Simulation summary

hexagonal Ta2Nb2ZrMoN6 (P-6) by GGA-PBE => conventional cell volume 141.3 Å³, number of atoms in the cell 12
rhombohedral CsRb2Au3P2 (R-3m) by MS0 => conventional cell volume (hexagonal axes) 726.9 Å³, number of atoms in the cell 24
rhombohedral CuTiO2 (R-3m) by SevenNet-l3i5 (machine-learned potential) => conventional cell volume (hexagonal axes) 141.0 Å³, number of formula units Z 3
cubic Au3TaSe4 (P-43m) by HSE => conventional cell volume 228.6 Å³, number of formula units Z 1
Na3TlLa4Se8 (R-3m) by r²SCAN => conventional cell volume (hexagonal axes) 1434 Å³, number of formula units Z 3
Cu2SnTe3 (Cm) by MACE-MPA-0 (machine-learned potential) => conventional cell volume (12 atoms) 353.6 Å³
hexagonal ZrCu3 (P63/mmc) by MEAM (force field) => conventional cell volume (Z = 2) 115.6 Å³, volume per atom 14.45 Å³
Zr3Nb2TaGe4 (P2/m) by SevenNet-l3i5 (machine-learned potential) => conventional cell volume 183.3 Å³, number of atoms in the cell 10, volume per atom 18.33 Å³
tetragonal Rb2SeCl4IBr (I4mm) by PET-OMat-S (machine-learned potential) => conventional cell volume (Z = 2) 616.1 Å³
AlAuOSe (Cmme) by GGA-PBEsol => conventional cell volume 250.6 Å³, number of formula units Z 4
cubic Al (Fm-3m) by OFR2 => conventional cell volume 63.56 Å³, number of atoms in the cell 4, volume per atom 15.89 Å³
rhombohedral SnTiC2 (R-3m) by GGA-PBEsol => conventional cell volume (hexagonal axes, Z = 3) 139.1 Å³
triclinic La8Ga7MoO24 (P-1) by HSE => conventional cell volume 480.8 Å³, number of formula units Z 1
rhombohedral KMg2Zn2Bi3 (R-3m) by GGA-PBEsol => conventional cell volume (hexagonal axes, 24 atoms) 711.8 Å³
chalcopyrite AgAlS2 by PET-OMat-S (machine-learned potential) => conventional cell volume (Z = 4) 346.1 Å³, volume per atom 21.63 Å³
orthorhombic RuIrGeSi (Cmmm) by SevenNet-l3i5 (machine-learned potential) => conventional cell volume 223.4 Å³, number of formula units Z 4